DFT results

Sc4PdCu2Ga [R-3m] by r2SCAN meta-GGA → unit cell volume (hexagonal axes) 423.7 Å³, number of atoms in the cell 24
SiZr2GeO8 [P-4m2] by MACE-MPA-0 (machine-learned potential) → unit cell volume 129.8 Å³, number of formula units Z 1
Nb2GaP [R-3m] by r²SCAN+SOC → unit cell volume (hexagonal axes) 205.0 Å³, number of atoms in the cell 12
MnAuP [P-62m] by DFT (PBEsol) → unit cell volume 135.9 Å³, number of atoms in the cell 9
Ca4HfN4 [P-1] by r2SCAN meta-GGA → unit cell volume 301.7 Å³, number of atoms in the cell 18
YInScAlO6 [R3] by MACE-MPA-0 (machine-learned potential) → unit cell volume (hexagonal axes) 355.8 Å³, number of formula units Z 3
SiGeO4 [I41md] by MACE-MPA-0+D3(BJ) (machine-learned potential) → unit cell volume (24 atoms) 209.5 Å³
Ni [Fm-3m] by DFT-LDA → unit cell volume 40.13 Å³, number of atoms in the cell 4
Ca2SnI6 [R-3m] by r²SCAN+rVV10 → unit cell volume (hexagonal axes, 27 atoms) 1098 Å³
ScTaC2 [Fd-3m] by r2SCAN meta-GGA → unit cell volume 748.2 Å³, number of formula units Z 16, volume per atom 11.69 Å³
Sc3In2GaN6 [R3] by DFT (PBEsol) → unit cell volume (hexagonal axes, Z = 3) 504.5 Å³
Ca2SnGeTe4 [Cm] by r2SCAN meta-GGA → unit cell volume 514.4 Å³, number of atoms in the cell 16, volume per atom 32.15 Å³
Ti2WAl5 [P4/mmm] by RPBE → unit cell volume (Z = 1) 128.5 Å³
HfTi2SiO8 [Pmmn] by MACE-MPA-0 (machine-learned potential) → unit cell volume 250.1 Å³, number of atoms in the cell 24
Mg16TaAl12 [R3m] by r2SCAN meta-GGA → unit cell volume (hexagonal axes) 1670 Å³, number of atoms in the cell 87
TiAuAl [F-43m] by PET-OMAD-S (machine-learned potential) → unit cell volume (Z = 4) 220.9 Å³
Sr2(OH)3F [P21] by r²SCAN+rVV10 → unit cell volume 208.1 Å³, number of formula units Z 2, volume per atom 11.56 Å³
K3RbF8 [Immm] by DFT (PBEsol) → unit cell volume 407.3 Å³, number of atoms in the cell 24
Mg4SnPbP4 [I-42m] by MACE-MPA-0 (machine-learned potential) → unit cell volume (Z = 2) 435.8 Å³
GdAlTiO5 [Pbam] by r²SCAN+U → unit cell volume (32 atoms) 357.1 Å³
Sn2Si3C2Ge3 [I-4m2] by DFT (PBEsol) → unit cell volume (20 atoms) 371.4 Å³, volume per atom 18.57 Å³
VMnFeGa [F-43m] by r2SCAN meta-GGA (remark: doubtful) → unit cell volume (Z = 4) 212.9 Å³
Y5TaN6 [P6_3/mmc] by r2SCAN meta-GGA → unit cell volume (24 atoms) 328.8 Å³
Mn2Fe3Pt2Pd [Pmm2] by DFT (PBEsol) (remark: not the ground state) → unit cell volume (8 atoms) 106.8 Å³, volume per atom 13.35 Å³